{"formula": "Pb3SI3Br", "sg": "P21/m", "xc": "r²SCAN+rVV10", "elastic constant (C44) [GPa]": 9.0, "elastic constant (C55) [GPa]": 11.5, "elastic constant (C66) [GPa]": 15.9, "elastic constant (C15) [GPa]": 2.1, "elastic constant (C25) [GPa]": -0.1, "elastic constant (C35) [GPa]": -0.9}
{"formula": "PdTe5 (palladium telluride)", "sg": "P2/m", "xc": "r²SCAN+rVV10", "elastic constant (C11) [GPa]": 61.4, "elastic constant (C12) [GPa]": 45.5, "elastic constant (C13) [GPa]": 27.9, "elastic constant (C22) [GPa]": 101, "elastic constant (C23) [GPa]": 28.0, "elastic constant (C33) [GPa]": 50.3}
{"formula": "ordered Mg3In0.75Ga0.25", "sg": "P4/mmm", "xc": "r2SCAN meta-GGA", "elastic constant (C11) [GPa]": 72.5, "elastic constant (C12) [GPa]": 31.8, "elastic constant (C13) [GPa]": 31.4, "elastic constant (C33) [GPa]": 72.5, "elastic constant (C44) [GPa]": 24.2, "elastic constant (C66) [GPa]": 24.8}
{"formula": "intermetallic La2Ru2In3", "sg": "P-1", "xc": "r2SCAN meta-GGA", "elastic constant (C45) [GPa]": -1.0, "elastic constant (C46) [GPa]": 2.3, "elastic constant (C56) [GPa]": -3.9}
{"formula": "intermetallic Mg4NiIn", "sg": "Immm", "xc": "r2SCAN meta-GGA", "elastic constant (C44) [GPa]": 35.2, "elastic constant (C55) [GPa]": 15.8, "elastic constant (C66) [GPa]": 11.8}
{"formula": "intermetallic Nb2AuSn", "sg": "I4/mmm", "xc": "r2SCAN meta-GGA", "elastic constant (C11) [GPa]": 211, "elastic constant (C12) [GPa]": 185, "elastic constant (C13) [GPa]": 125, "elastic constant (C33) [GPa]": 257, "elastic constant (C44) [GPa]": 93.9, "elastic constant (C66) [GPa]": 119}
{"formula": "C10H24Mn2O14", "sg": "P-1", "xc": "r²SCAN+rVV10", "elastic constant (C11) [GPa]": 75.1, "elastic constant (C12) [GPa]": 24.0, "elastic constant (C13) [GPa]": 19.5, "elastic constant (C22) [GPa]": 72.5, "elastic constant (C23) [GPa]": 13.5, "elastic constant (C33) [GPa]": 24.9}
{"formula": "Na4CoAuO5 (sodium cobalt gold oxide)", "sg": "Cmcm", "xc": "r²SCAN+U", "elastic constant (C44) [GPa]": 44.3, "elastic constant (C55) [GPa]": 13.1, "elastic constant (C66) [GPa]": 32.1}
{"formula": "intermetallic Mg5Zn", "sg": "P4/mmm", "xc": "r2SCAN meta-GGA", "elastic constant (C11) [GPa]": 65.1, "elastic constant (C12) [GPa]": 22.9, "elastic constant (C13) [GPa]": 41.4, "elastic constant (C33) [GPa]": 46.1, "elastic constant (C44) [GPa]": 30.3, "elastic constant (C66) [GPa]": 22.2}
{"formula": "KHC3O2", "sg": "P21/c", "xc": "r2SCAN meta-GGA", "elastic constant (C44) [GPa]": 18.4, "elastic constant (C55) [GPa]": 7.1, "elastic constant (C66) [GPa]": 9.7, "elastic constant (C15) [GPa]": 0.8, "elastic constant (C25) [GPa]": -1.1, "elastic constant (C35) [GPa]": 0.0}
{"formula": "Ba2CuGaS4 (barium copper gallium sulfide)", "sg": "P21/m", "xc": "r2SCAN meta-GGA", "elastic constant (C46) [GPa]": -1.5}
{"formula": "intermetallic SrMg10Ag2", "sg": "Fmmm", "xc": "r2SCAN meta-GGA", "elastic constant (C11) [GPa]": 71.7, "elastic constant (C12) [GPa]": 27.7, "elastic constant (C13) [GPa]": 27.0, "elastic constant (C22) [GPa]": 58.9, "elastic constant (C23) [GPa]": 35.0, "elastic constant (C33) [GPa]": 65.5}
{"formula": "NbPt7", "sg": "C2/m", "xc": "r2SCAN meta-GGA", "elastic constant (C46) [GPa]": 0.7}
{"formula": "intermetallic YSc2Ru3", "sg": "P4/mmm", "xc": "r2SCAN meta-GGA", "elastic constant (C11) [GPa]": 245, "elastic constant (C12) [GPa]": 84.8, "elastic constant (C13) [GPa]": 85.8, "elastic constant (C33) [GPa]": 250, "elastic constant (C44) [GPa]": 40.3, "elastic constant (C66) [GPa]": 39.2}
{"formula": "SrZnF6 (strontium zinc fluoride)", "sg": "P-1", "xc": "r2SCAN meta-GGA", "elastic constant (C11) [GPa]": 78.5, "elastic constant (C12) [GPa]": 26.5, "elastic constant (C13) [GPa]": 27.9, "elastic constant (C22) [GPa]": 51.4, "elastic constant (C23) [GPa]": 23.8, "elastic constant (C33) [GPa]": 49.4}
{"formula": "intermetallic CrCo2Pd9", "sg": "P4/mmm", "xc": "r2SCAN meta-GGA", "elastic constant (C11) [GPa]": 213, "elastic constant (C12) [GPa]": 164, "elastic constant (C13) [GPa]": 145, "elastic constant (C33) [GPa]": 219, "elastic constant (C44) [GPa]": 80.6, "elastic constant (C66) [GPa]": 92.0}
{"formula": "Ga2SeS2", "sg": "I41md", "xc": "r²SCAN+rVV10 and r²SCAN", "elastic constant (C11) [GPa]": 79.4, "elastic constant (C12) [GPa]": 14.6, "elastic constant (C13) [GPa]": 14.7, "elastic constant (C33) [GPa]": 56.1, "elastic constant (C44) [GPa]": 25.1, "elastic constant (C66) [GPa]": 12.8}
{"formula": "MnIn(BO3)2", "sg": "P-1", "xc": "r²SCAN+U", "elastic constant (C45) [GPa]": -1.4, "elastic constant (C46) [GPa]": 3.2, "elastic constant (C56) [GPa]": -23.6}
{"formula": "ScGeTe", "sg": "P4/nmm", "xc": "r2SCAN meta-GGA", "elastic constant (C11) [GPa]": 146, "elastic constant (C12) [GPa]": 43.2, "elastic constant (C13) [GPa]": 40.4, "elastic constant (C33) [GPa]": 80.5, "elastic constant (C44) [GPa]": 33.8, "elastic constant (C66) [GPa]": 70.7}
{"formula": "intermetallic Y3Rh2", "sg": "R-3", "xc": "r2SCAN meta-GGA", "elastic constant (C11) [GPa]": 116, "elastic constant (C12) [GPa]": 61.8, "elastic constant (C13) [GPa]": 66.4, "elastic constant (C33) [GPa]": 102, "elastic constant (C44) [GPa]": 22.1, "elastic constant (C14) [GPa]": -4.2}
{"formula": "intermetallic Ba2Au3InBi4", "sg": "P-4m2", "xc": "r²SCAN+rVV10", "elastic constant (C11) [GPa]": 66.4, "elastic constant (C12) [GPa]": 52.8, "elastic constant (C13) [GPa]": 49.6, "elastic constant (C33) [GPa]": 70.8, "elastic constant (C44) [GPa]": 17.8, "elastic constant (C66) [GPa]": 13.4}
{"formula": "Mn2WO5 (manganese tungsten oxide)", "sg": "C2/c", "xc": "r²SCAN+U", "elastic constant (C11) [GPa]": 202, "elastic constant (C12) [GPa]": 117, "elastic constant (C13) [GPa]": 116, "elastic constant (C22) [GPa]": 197, "elastic constant (C23) [GPa]": 105, "elastic constant (C33) [GPa]": 267}
{"formula": "intermetallic PdAu5In2", "sg": "Pbam", "xc": "r2SCAN meta-GGA", "elastic constant (C11) [GPa]": 159, "elastic constant (C12) [GPa]": 116, "elastic constant (C13) [GPa]": 130, "elastic constant (C22) [GPa]": 158, "elastic constant (C23) [GPa]": 129, "elastic constant (C33) [GPa]": 149}
{"formula": "Sr4Pd4O11 (strontium palladium oxide)", "sg": "Pm", "xc": "r2SCAN meta-GGA", "elastic constant (C46) [GPa]": -3.4}
{"formula": "Cu6CrO8", "sg": "Pm-3", "xc": "r²SCAN+U", "elastic constant (C11) [GPa]": 339, "elastic constant (C12) [GPa]": 85.4, "elastic constant (C44) [GPa]": 17.0}
{"formula": "RbGdO2 (rubidium gadolinium oxide)", "sg": "R-3m", "xc": "r2SCAN meta-GGA", "elastic constant (C11) [GPa]": 183, "elastic constant (C12) [GPa]": 54.5, "elastic constant (C13) [GPa]": 35.7, "elastic constant (C33) [GPa]": 142, "elastic constant (C44) [GPa]": 31.5, "elastic constant (C14) [GPa]": 5.3}
{"formula": "NaLiAs2S4", "sg": "P1", "xc": "r2SCAN meta-GGA", "elastic constant (C11) [GPa]": 68.5, "elastic constant (C12) [GPa]": 8.3, "elastic constant (C13) [GPa]": 9.8, "elastic constant (C22) [GPa]": 45.2, "elastic constant (C23) [GPa]": 8.3, "elastic constant (C33) [GPa]": 44.5}
{"formula": "intermetallic BaGa5", "sg": "P6/mmm", "xc": "r2SCAN meta-GGA", "elastic constant (C11) [GPa]": 62.3, "elastic constant (C12) [GPa]": 54.3, "elastic constant (C13) [GPa]": 21.7, "elastic constant (C33) [GPa]": 86.8, "elastic constant (C44) [GPa]": 14.8}
{"formula": "intermetallic YScRhZn", "sg": "F-43m", "xc": "r2SCAN meta-GGA", "elastic constant (C11) [GPa]": 141, "elastic constant (C12) [GPa]": 77.4, "elastic constant (C44) [GPa]": 24.5}
{"formula": "intermetallic TmAgSn", "sg": "P-62m", "xc": "r2SCAN meta-GGA", "elastic constant (C11) [GPa]": 132, "elastic constant (C12) [GPa]": 47.2, "elastic constant (C13) [GPa]": 64.2, "elastic constant (C33) [GPa]": 134, "elastic constant (C44) [GPa]": 54.9}
{"formula": "CaBiRh2O6 (calcium bismuth rhodium oxide)", "sg": "R3", "xc": "r2SCAN meta-GGA", "elastic constant (C11) [GPa]": 291, "elastic constant (C12) [GPa]": 167, "elastic constant (C13) [GPa]": 114, "elastic constant (C33) [GPa]": 146, "elastic constant (C44) [GPa]": 85.7, "elastic constant (C14) [GPa]": -22.0}
{"formula": "CuPdF6 (copper palladium fluoride)", "sg": "P-1", "xc": "r2SCAN meta-GGA", "elastic constant (C45) [GPa]": -8.3, "elastic constant (C46) [GPa]": -3.4, "elastic constant (C56) [GPa]": -7.0}